Simulation summary

Ba₂GdCu₃O₆ (P4/mmm, No. 123) / r2SCAN+U (remark: with a line 98% as strong at 572 cm⁻¹) / position of the strongest IR band: 334 cm^-1